compound	space group	functional	result
Ti2VZn	P4/mmm	r²SCAN	Ti 3d contribution to N(E_F) in states per eV per Ti atom 0.72; V 3d contribution to N(E_F) in states per eV per V atom 0.51; Zn 3d contribution to N(E_F) in states per eV per Zn atom 0.011
Sn₂In₆Pd	Amm2	r²SCAN	Pd 4d contribution to N(E_F) in states per eV per Pd atom 0.18; In 5s contribution to N(E_F) in states per eV per In atom 0.14; In 5p contribution to N(E_F) in states per eV per In atom 0.29; Sn 5s contribution to N(E_F) in states per eV per Sn atom 0.077; Sn 5p contribution to N(E_F) in states per eV per Sn atom 0.42
Pt₂Pd₃Fe₂	C2/m	r²SCAN	Fe 3d contribution to N(E_F) in states per eV per Fe atom 0.71; Pd 4d contribution to N(E_F) in states per eV per Pd atom 0.36; Pt 5d contribution to N(E_F) in states per eV per Pt atom 0.35
NbRu	Pmma	r²SCAN	Nb 4d contribution to N(E_F) in states per eV per Nb atom 0.38; Ru 4d contribution to N(E_F) in states per eV per Ru atom 0.23
SrTi3Bi4	Fmmm	r²SCAN+rVV10	Sr 4d contribution to N(E_F) in states per eV per Sr atom 0.10; Ti 3d contribution to N(E_F) in states per eV per Ti atom 0.66; Bi 6s contribution to N(E_F) in states per eV per Bi atom 0.005; Bi 6p contribution to N(E_F) in states per eV per Bi atom 0.12
Sn₇Fe₂La₃	Cmmm	r²SCAN	La 5d contribution to N(E_F) in states per eV per La atom 0.53; La 4f contribution to N(E_F) in states per eV per La atom 0.11; Fe 3d contribution to N(E_F) in states per eV per Fe atom 0.95; Sn 5s contribution to N(E_F) in states per eV per Sn atom 0.058; Sn 5p contribution to N(E_F) in states per eV per Sn atom 0.29
SnCu₂La₂	Cmmm	r²SCAN	La 5d contribution to N(E_F) in states per eV per La atom 1.08; La 4f contribution to N(E_F) in states per eV per La atom 0.10; Cu 3d contribution to N(E_F) in states per eV per Cu atom 0.069; Sn 5s contribution to N(E_F) in states per eV per Sn atom 0.035; Sn 5p contribution to N(E_F) in states per eV per Sn atom 0.43
Ni₃Ca₄C₅	C2/m	r²SCAN	Ca 3d contribution to N(E_F) in states per eV per Ca atom 0.18; Ni 3d contribution to N(E_F) in states per eV per Ni atom 0.24; C 2p contribution to N(E_F) in states per eV per C atom 0.12